Computed values

At the DFT-PBEsol level, ZnBa2H6 (P-3m1, #164) (-1.2% equibiaxial strain in (0001)) (remark: without LO-TO splitting) shows a highest optical phonon frequency at Γ of 1216 cm^-1.
At the r2SCAN+U level, RhFeLa2O6 (P2_1/c, #14) shows a shear modulus of elasticity of 70 GPa and an elastic modulus of 187 GPa.
According to DFT-r2SCAN, the Al8Fe4Zr (110) surface (I4/mmm, #139) (terminated by half a layer of Fe, with 2 Al beneath) has a local magnetic moment of the topmost Fe atoms of 2.73 μ_B.
At the r2SCAN with HSE06 band edges level, a Ba-on-Sr antisite in Au2Sr4BaO8 (I4/mmm, #139) (at the defect's most favorable μ limit) shows a formation energy E_f of the defect with charge 0 for a Fermi level at the top of the valence band of 0.38 eV.
According to r2SCAN+rVV10 with HSE06 band edges, Sn on Ag's site in Ag2SnSe2S (Cmc21) (in the growth that favours it most) (remark: further charges may be stable) has a formation energy E_f of the defect with charge +3 for a Fermi level at the top of the valence band of 0.60 eV, a formation energy E_f of the defect with charge +2 for a Fermi level at the top of the valence band of 0.51 eV, a formation energy E_f of the defect with charge +1 for a Fermi level at the top of the valence band of 0.52 eV and a formation energy E_f of the defect with charge 0 for a Fermi level at the top of the valence band of 1.32 eV.
According to DFT-HSE06, Dy4N2Te3 (P2_1/c, #14) (remark: 4f levels left out) has a calculated smallest valence-to-conduction band separation at the same k-point of 2.34 eV, a calculated electronic band gap E_g with SOC included of 2.10 eV and a calculated E_g^dir (with SOC) of 2.25 eV.
At the DFT-HSE06 level, Zr on Sc's site in Y3ScO6 (R-3) (site 3b at 0 0 0.5) shows a triple acceptor level (2-/3-) above E_v of 6.16 eV and a triple acceptor level (2-/3-) below E_c of 0.02 eV.
At the r2SCAN+U level, CoNiYO4 (P2_1/c, #14) shows a formation energy of -2.13 eV atom⁻¹.
According to r2SCAN with HSE06 band edges, F replacing O in coesite (SiO2) (Wyck. 8f, x/a = 0.21, y/b = 0.46, z/c = 0.98) has a zero-phonon line for hole capture in charge state 0 of 5.29 eV, a structural relaxation energy after a defect of charge 0 captures a hole of 2.58 eV, a mean phonon energy ħω for hole capture at q = 0 of 64 meV, a lower bound on the HR factor for hole capture at charge 0 of 40.4, a classical energy barrier for hole capture by multiphonon emission at charge 0 of 0.71 eV and a vertical emission energy for radiative hole capture by the 0 state of 2.71 eV.
At the DFT-r2SCAN level, Hf2TaFe3 (P4/mmm) shows a Ta quadrupolar coupling constant C_Q (absolute value) of 347 MHz and a highest ν_NQR(Ta) of 74.2 MHz.
At the DFT-r2SCAN level, CuAu-type MgIn (remark: doubtful) shows a ⟨v_F⟩ of 13.50 10⁵ m/s.
At the r2SCANh level, Au4SiO8 (I4_1/a, #88) shows a V/N of 14.4 Å³/atom.
According to DFT-r2SCAN, GaIr3Sc2 (P-3m1, #164) has an Im ε_inter at ħω = 3 eV of 9.9 and an Im ε_inter at ħω = 5 eV of 16.
At the r2SCAN+U level, Na2MnCO7S (P2_1/m, #11) shows a V/N of 13.4 Å³/atom.
According to DFT-r2SCAN, Sr2TaNb4O9 (P4/mmm) has a ħω_p (intraband, unscreened) of 3.03 eV, a minimum unscreened ħω_p over polarizations of 0.91 eV, a lowest bulk plasmon energy of 2.52 eV, an interband threshold energy E_ib of 0.65 eV, a width of the transparent window on the high-energy side of the plasmon of 0.00 eV and a solar absorptance at zero transmittance of 62 %.
According to r2SCAN+SOC, Sc7CoCl12 (R-3, #148) (remark: The undoped crystal's own electrons and holes change the coefficient by 10 μV/K or more up to 10¹⁹ per cm³ at 300 K, up to 10²¹ at 600 K and up to 10²¹ at 900 K, and the second set's often at heavier doping and lower temperature too. Those values hang on the gap, and on giving electrons and holes the same relaxation time. r2SCAN usually makes a gap too narrow. HSE06 gives these bands a gap of 0.65 eV) has a ratio of a-axis electrical conductivity to relaxation time at room temperature without doping of 0.11 ×10¹⁸ per Ω m s, a ratio of a-axis electrical conductivity to relaxation time at 600 K without doping of 1.3 ×10¹⁸ per Ω m s, a ratio of a-axis electrical conductivity to relaxation time at 900 K without doping of 2.7 ×10¹⁸ per Ω m s, an intrinsic electrical conductivity in the c direction divided by the relaxation time at room temperature of 0.11 ×10¹⁸ per Ω m s, an intrinsic electrical conductivity in the c direction divided by the relaxation time at 600 K of 1.2 ×10¹⁸ per Ω m s and an intrinsic electrical conductivity in the c direction divided by the relaxation time at 900 K of 2.7 ×10¹⁸ per Ω m s.
At the DFT-HSE06 level, the Hf self-interstitial in Hf2MgO5 (Cmcm, #63) (remark: further charges may be stable) shows a transition level (4+/3+) above E_v of 4.45 eV, a transition level (4+/3+) below E_c of 2.01 eV, a triple donor level (3+/2+) above E_v of 4.50 eV, a triple donor level (3+/2+) below E_c of 1.95 eV, a double donor level (2+/1+) above E_v of 5.01 eV and a double donor level (2+/1+) below E_c of 1.44 eV.
According to r2SCAN+rVV10 with HSE06 band edges, CsCl-type ThTe(100) deposited on orthorhombic SrBi2Ta2O9(100) (remark: this method failed a lab check: a barrier's change between two metals on one substrate) has a Schottky barrier Φ_n of 0.508 eV and a Schottky barrier Φ_p of 3.23 eV.
According to DFT (LDA), Sb4O4TeS (Cmmm) has a V/N of 16.7 Å³/atom.
At the optB86b-vdW level, AlTlZn2Cl4 (Cm, #8) (remark: doubtful: it includes the strain energy of another functional's geometry) shows a formation energy of -0.97 eV atom⁻¹.
At the DFT-r2SCAN level, NaBiWTeO8 (I-4) shows an energy separation ΔE to the next valence band of 0.30 eV.
At the DFT-r2SCAN level, RuNbLaGe2 (I-4m2, #119) shows a 450 nm reflectance of 52 %, a 550 nm reflectance of 46 %, a 633 nm reflectance of 51 % and a 650 nm reflectance of 52 %.
According to r2SCAN+rVV10 with HSE06 band edges, F-43m CdSe(110) on R-3m CuGaO2(01-12) has a ΔE_v (CdSe relative to CuGaO2) of 0.0481 eV and a ΔE_c (CdSe relative to CuGaO2) of -1.00 eV.
At the OFR2 level, AuAg6 (R-3m) shows a DOS near E_F (about ±0.2 eV) of 0.275 states/eV per atom.
According to r2SCAN+rVV10, BiSnSr2N (P4/mmm, #123) has a N(E_F) including spin-orbit coupling of 0.25 per eV per atom.
At the DFT-PBEsol level, CuPtRhTi (Pmmm, #47) shows a V/N of 13.6 Å³/atom.
At the DFT-HSE06 level, CaWN3 (C2/m) shows a calculated smallest valence-to-conduction band separation at the same k-point of 1.47 eV.
At the r2SCAN+rVV10 with HSE06 band edges level, Dy replacing In in In2Zn3Se6 (R3, #146) (3a site at x = 0, y = 0, z = 0.16, growth conditions giving the lowest defect formation energy) shows a ΔH_f (E_F = E_VBM + E_g/2) of 1.17 eV.
At the DFT-r2SCAN level, BiTlF6 (R-3) (-1.2% biaxial strain in the (10-10) plane) shows a V/N of 17.3 Å³/atom.
At the DFT-r2SCAN level, TbTlF4 (P3m1, #156) shows a K_0 of 58 GPa.
According to DFT-r2SCAN, interstitial S in HfTa2N (P4/nmm) has a change in total cell magnetisation on addition of one sulfur atom of 0.00 μ_B.
According to DFT-r2SCAN, Pd5Ge (C2/m, #12) has a calculated band gap of 0.00 eV.